Formula & Symmetry & Case & Theory & Remark & Result \\
\hline
SrSbSe$_{2}$F & P4/nmm & - & r²SCAN+rVV10 & - & theoretical E$_{g}$ (with SOC) 0.05 eV \\
Rh4Si5 & P21/m & interstitial H & revTPSS & in a cell of 36 atoms & binding energy for single-H insertion -0.80 eV; relaxation volume of one H interstitial 2.3 Å3 \\
AlGa$_{5}$N$_{2}$P$_{4}$ & P3m1 & +1.6% (11$\bar{2}$0) biaxial strain, out-of-plane dimension fixed & r2SCAN & without LO-TO splitting & top zone-centre optical mode 618 cm⁻¹ \\
GaZnPdIr & P4mm & - & r2SCAN & - & number of 4s electrons per gallium atom in filled states 1.1; E$_{F}$-referenced center of mass of the occupied Ga 4s partial DOS -8.30 eV; number of 4p electrons per gallium atom in filled states 2.3; E$_{F}$-referenced center of mass of the occupied Ga 4p partial DOS -4.94 eV \\
CrTa$_{2}$S$_{6}$ & C2/m & sheet, 1 ML & r²SCAN+D3(BJ) & - & near-Fermi-level density of states (DOS, window half-width ≈ 0.2 eV) 0.270 states/eV per atom; spin polarization P close to the Fermi level -47.50 %; maximum local spin moment 2.657 μB \\
cubic TcSrO$_{3}$ & - & - & PBEsol+DMFT at 600 K, paramagnetic & - & DMFT instantaneous local magnetic moment 2.73 μB; DMFT persistent local moment 2.46 μB; gap in the paramagnetic DMFT spectral function 0.8 eV \\
Au$_{10}$LaCa & Pmmm & - & r2SCAN & - & maximum ρλ over the transport axes 25.5 ×10⁻¹⁶ Ω m² \\
In$_{2}$Se & C2/m & - & r²SCAN+rVV10 & - & elastic tensor component C$_{44}$ 29.4 GPa; elastic tensor component C$_{55}$ 20.6 GPa; elastic tensor component C$_{66}$ 9.6 GPa; elastic tensor component C$_{15}$ -14.6 GPa; elastic tensor component C$_{25}$ 18.0 GPa; elastic tensor component C$_{35}$ 5.3 GPa \\
Ti4Zn2CN & P-3m1 & - & r2SCAN & - & volume 13.3 Å^3/atom \\
HfTaP$_{3}$O$_{12}$ & R3c & - & HSE06 & - & ε$_{inf}$ 2.79; RI 1.67; birefringence 0.025; below-bandgap Fresnel reflectance 0.063; clamped-ion polarisability 22.3 Å³ per formula unit \\
Zn$_{2}$Rh$_{2}$LaB & P4/mmm & - & r2SCAN & - & elastic tensor component C$_{11}$ 305 GPa; elastic tensor component C$_{12}$ 81.5 GPa; elastic tensor component C$_{13}$ 61.6 GPa; elastic tensor component C$_{33}$ 208 GPa; elastic tensor component C$_{44}$ 62.9 GPa; elastic tensor component C$_{66}$ 87.2 GPa \\
YZrSb & P4/nmm & - & r²SCAN+rVV10 & - & total spin moment (SOC included) 0.51 μB per formula unit \\
Ni$_{2}$Pd$_{2}$PtFe$_{3}$ & Amm2 & +1% (010) biaxial strain & EV93 & - & net magnetization 1.38 μ_B/atom \\
Pt2Cu5Ag & I4/mmm & - & PBEsol & - & volume 13.0 Å^3/atom \\
TiCaN$_{2}$ & R$\bar{3}$m & - & r2SCAN & - & V$_{zz}$ at the Ca nucleus -3.60 ×10²¹ V/m²; asymmetry parameter η of the Ca EFG tensor 0.00; magnitude of the Ca quadrupole coupling constant 3.55 MHz; highest-frequency Ca NQR line 0.760 MHz; V$_{zz}$ at the Ti nucleus 0.57 ×10²¹ V/m²; asymmetry parameter η of the Ti EFG tensor 0.00 \\
CdTbRbTe$_{3}$ & Cmcm & - & r²SCAN+rVV10 & - & DOS effective mass m$_{d}$* of the conduction band 0.78 mₑ; effective conduction band density of states (300 K) 1.7e+19 per cm³; energy difference between the first and second conduction bands 0.15 eV; effective mass of a hole (m*$_{h}$) 0.48 mₑ; DOS effective mass m*$_{DOS}$ (holes) 0.71 mₑ; VB effective density of states at 300 K 1.5e+19 per cm³ \\
PtS$_{2}$O$_{8}$ & C2/m & holes & HSE06 + spin-orbit coupling & The holes are so heavy that they may hop rather than move in bands, which the calculation assumes & maximum PF/τ at 300 K 15 ×10¹⁰ W/(m K² s); maximum PF/τ at 600 K 16 ×10¹⁰ W/(m K² s); maximum PF/τ at 900 K 15 ×10¹⁰ W/(m K² s) \\
TiMn$_{3}$O$_{8}$ & P6$_{3}$mc & - & r²SCAN+U & - & average QTAIM charge of Mn 2.00 e; average QTAIM charge of Ti 2.40 e; average QTAIM charge of O -1.05 e \\
a-Al-Si-Y-O (cation ratio Al:Si:Y = 57:33:10) & - & - & r²SCAN+rVV10 & a learned potential made the glass & ion-clamped dielectric constant 2.70; static dielectric constant κ 7.74 \\
TaPCl & Cm & - & vdW-DF-C09 & - & near-Fermi-level density of states (DOS, window half-width ≈ 0.2 eV) 0.369 states/eV per atom \\
AuGeTe$_{2}$ & Pmm2 & - & r²SCAN+rVV10 & - & imaginary part of the interband dielectric function at 0.5 eV 64; imaginary part of the interband dielectric function at 0.75 eV 55; imaginary part of the interband dielectric function at 1 eV 58; imaginary part of the interband dielectric function at 1.25 eV 53; imaginary part of the interband dielectric function at 1.5 eV 42; imaginary part of the interband dielectric function at 2 eV 32 \\
NiRbPF$_{6}$ & P3 & - & HSE06 & - & volume 18.4 Å^3/atom \\
KIn3Cr2O8(OH)6 & R-3m & - & r2SCAN & - & convex hull distance ΔE$_{hull}$ 0.0 meV atom⁻¹; cohesive energy per atom 4.28 eV/atom; ρ$_{calc}$ 3.82 g cm⁻³ \\
TiCrTe$_{4}$ & C2/m & - & r²SCAN+rVV10 & - & DOS at E$_{F}$ with SOC 0.34 per eV per atom \\